Ra<sub>4</sub>Ba<sub>2</sub>Au<sub>3</sub>As<sub>3</sub> in I4/mmm, tetragonal | r2SCAN+rVV10 | ΔH<sub>f</sub> -1.1 eV atom⁻¹
NbWGe4 in P4/mmm | r2SCAN | ΔH<sub>f</sub> -0.1 eV atom⁻¹
Tl<sub>2</sub>SrO<sub>2</sub> in R-3m, rhombohedral | r2SCAN | ΔH<sub>f</sub> -1.6 eV atom⁻¹
AgCrGeS<sub>4</sub> in Imma, orthorhombic | r2SCAN | ΔH<sub>f</sub> -0.6 eV atom⁻¹
hafnium monohydride in P4<sub>2</sub>/mmc, tetragonal | PBEsol | ΔH<sub>f</sub> -0.5 eV atom⁻¹
Cs<sub>2</sub>FeO<sub>3</sub> in Cmcm, orthorhombic | r2SCAN+U | ΔH<sub>f</sub> -1.5 eV atom⁻¹
TlBi2Te2 in R-3m | r2SCAN+rVV10 | ΔH<sub>f</sub> -0.2 eV atom⁻¹
Y5P4 in R-3m, no spin | r2SCAN | ΔH<sub>f</sub> -1.6 eV atom⁻¹
Y<sub>2</sub>GeI<sub>2</sub> in R-3m, rhombohedral | rev-vdW-DF2 | ΔH<sub>f</sub> -1.3 eV atom⁻¹
orthorhombic CaTiO3 in Pnma | r2SCAN+U | ΔH<sub>f</sub> -3.5 eV atom⁻¹; vs experiment: formation enthalpy -1660.6 kJ/mol (298 K)
Cu<sub>4</sub>Zn<sub>3</sub>Ge in Im-3m, cubic | r2SCAN | ΔH<sub>f</sub> 0.0 eV atom⁻¹
Hf<sub>4</sub>AlN<sub>3</sub> in P6<sub>3</sub>/mmc, hexagonal | PBE | ΔH<sub>f</sub> -1.4 eV atom⁻¹
HfIr<sub>3</sub> in P6<sub>3</sub>/mmc, hexagonal | r2SCAN | ΔH<sub>f</sub> -0.8 eV atom⁻¹
TlPb<sub>2</sub>SbTe<sub>4</sub> in R-3m, rhombohedral | r2SCAN | ΔH<sub>f</sub> -0.4 eV atom⁻¹
VCoSi in F-43m | PET-OMat-S (machine-learned potential) | ΔH<sub>f</sub> -0.5 eV atom⁻¹
Ca2NbN3 in C2/m | PBE | ΔH<sub>f</sub> -1.1 eV atom⁻¹